- LiScTeSe [No. 156]: the study of doping limits (r2SCAN+rVV10, against HSE06's band edges) n-type Fermi-level limit below E_C 0.234 eV, p-type doping limit relative to the valence band maximum -0.08 eV
- Pb2Zr3O8 [No. 12], under biaxial strain of +0.5% in the (010) plane: HSE calculated E_gap 4.55 eV